When tausonite (TiSrO3) is calculated with PET-MAD (a learned potential that was trained on r2SCAN), at its own relaxed structure and not DFT's, the cell volume V is 59.60 Å³, the number of atoms in the cell is 5 and the volume per atom is 11.92 Å³.